* Zr2Pd2InBi in I-42d, #122, CB electrons: r2SCAN + spin-orbit coupling (remark: The undoped crystal's own electrons and holes change the coefficient by 10 μV/K or more up to 10¹⁹ per cm³ at 600 K and up to 10²⁰ at 900 K, and the second set's often at heavier doping and lower temperature too. Those values hang on the gap, and on giving electrons and holes the same relaxation time. HSE06 gives these bands a gap of 0.56 eV) S at carrier concentration 1e+18 cm⁻³ and T = 900 K -130 μV K⁻¹, S at carrier concentration 1e+19 cm⁻³ and T = 900 K -205 μV K⁻¹, S at carrier concentration 1e+20 cm⁻³ and T = 900 K -287 μV K⁻¹, S at carrier concentration 1e+21 cm⁻³ and T = 900 K -125 μV K⁻¹
* AuCl in I41/amd, electrons: r2SCAN + spin-orbit coupling S at carrier concentration 1e+18 cm⁻³ and T = 900 K -429 μV K⁻¹, S at carrier concentration 1e+19 cm⁻³ and T = 900 K -241 μV K⁻¹, S at carrier concentration 1e+20 cm⁻³ and T = 900 K -116 μV K⁻¹
* CuAlOSe in P4/nmm, #129, valence-band holes: HSE06 + spin-orbit coupling S at carrier concentration 1e+18 cm⁻³ and T = 900 K 64 μV K⁻¹, S at carrier concentration 1e+19 cm⁻³ and T = 900 K 65 μV K⁻¹, S at carrier concentration 1e+20 cm⁻³ and T = 900 K 73 μV K⁻¹, S at carrier concentration 1e+21 cm⁻³ and T = 900 K 102 μV K⁻¹
* KLiBeF4 in P6_3, #173, valence-band holes: HSE06 + spin-orbit coupling (remark: The holes are so heavy that they may hop rather than move in bands, which the calculation assumes) S at carrier concentration 1e+18 cm⁻³ and T = 900 K 892 μV K⁻¹, S at carrier concentration 1e+19 cm⁻³ and T = 900 K 694 μV K⁻¹, S at carrier concentration 1e+20 cm⁻³ and T = 900 K 495 μV K⁻¹, S at carrier concentration 1e+21 cm⁻³ and T = 900 K 296 μV K⁻¹
* La5AgS8 in I-4, #82, CB electrons: HSE06 + spin-orbit coupling S at carrier concentration 1e+18 cm⁻³ and T = 900 K -621 μV K⁻¹, S at carrier concentration 1e+19 cm⁻³ and T = 900 K -424 μV K⁻¹, S at carrier concentration 1e+20 cm⁻³ and T = 900 K -237 μV K⁻¹, S at carrier concentration 1e+21 cm⁻³ and T = 900 K -108 μV K⁻¹
* Ba2BiSbO6 in R-3, holes: r2SCAN + spin-orbit coupling S at carrier concentration 1e+18 cm⁻³ and T = 900 K 740 μV K⁻¹, S at carrier concentration 1e+19 cm⁻³ and T = 900 K 542 μV K⁻¹, S at carrier concentration 1e+20 cm⁻³ and T = 900 K 343 μV K⁻¹, S at carrier concentration 1e+21 cm⁻³ and T = 900 K 145 μV K⁻¹
* ordered Ba0.75Sr0.25O in Pm-3m, #221, valence-band holes: r2SCAN + spin-orbit coupling S at carrier concentration 1e+18 cm⁻³ and T = 900 K 818 μV K⁻¹, S at carrier concentration 1e+19 cm⁻³ and T = 900 K 620 μV K⁻¹, S at carrier concentration 1e+20 cm⁻³ and T = 900 K 423 μV K⁻¹, S at carrier concentration 1e+21 cm⁻³ and T = 900 K 234 μV K⁻¹
* ordered Cs0.25K0.25Na0.5Li3SiO4 in I4/m, #87, CB electrons: r2SCAN + spin-orbit coupling S at carrier concentration 1e+18 cm⁻³ and T = 900 K -559 μV K⁻¹, S at carrier concentration 1e+19 cm⁻³ and T = 900 K -362 μV K⁻¹, S at carrier concentration 1e+20 cm⁻³ and T = 900 K -176 μV K⁻¹
* ordered CdSnSb1.5As0.5 in C2, #5, valence-band holes: HSE06 + spin-orbit coupling S at carrier concentration 1e+18 cm⁻³ and T = 900 K -52 μV K⁻¹, S at carrier concentration 1e+19 cm⁻³ and T = 900 K 120 μV K⁻¹, S at carrier concentration 1e+20 cm⁻³ and T = 900 K 180 μV K⁻¹, S at carrier concentration 1e+21 cm⁻³ and T = 900 K 77 μV K⁻¹
* CuGa2AsTe2 in I-4m2, holes: r2SCAN + spin-orbit coupling (remark: The undoped crystal's own electrons and holes change the coefficient by 10 μV/K or more up to 10¹⁹ per cm³ at 600 K and up to 10¹⁹ at 900 K, and the second set's often at heavier doping and lower temperature too. Those values, of which some even have their sign reversed, hang on the gap, and on giving electrons and holes the same relaxation time. r2SCAN usually makes a gap too narrow. HSE06 gives these bands a gap of 0.77 eV) S at carrier concentration 1e+18 cm⁻³ and T = 900 K -152 μV K⁻¹, S at carrier concentration 1e+19 cm⁻³ and T = 900 K 138 μV K⁻¹, S at carrier concentration 1e+20 cm⁻³ and T = 900 K 237 μV K⁻¹, S at carrier concentration 1e+21 cm⁻³ and T = 900 K 116 μV K⁻¹
* lead(IV) sulfide in I4/mcm, #140, valence-band holes: HSE06 + spin-orbit coupling S at carrier concentration 1e+18 cm⁻³ and T = 900 K -5 μV K⁻¹, S at carrier concentration 1e+19 cm⁻³ and T = 900 K 150 μV K⁻¹, S at carrier concentration 1e+20 cm⁻³ and T = 900 K 100 μV K⁻¹
* Ag2PdSnF8 in P-1, electrons: r2SCAN + spin-orbit coupling (remark: The undoped crystal's own electrons and holes change the coefficient by 10 μV/K or more up to 10¹⁸ per cm³ at 900 K, and the second set's often at heavier doping and lower temperature too. Those values hang on the gap, and on giving electrons and holes the same relaxation time. r2SCAN usually makes a gap too narrow. HSE06 gives these bands a gap of 2.94 eV) S at carrier concentration 1e+18 cm⁻³ and T = 900 K -455 μV K⁻¹, S at carrier concentration 1e+19 cm⁻³ and T = 900 K -580 μV K⁻¹, S at carrier concentration 1e+20 cm⁻³ and T = 900 K -388 μV K⁻¹, S at carrier concentration 1e+21 cm⁻³ and T = 900 K -184 μV K⁻¹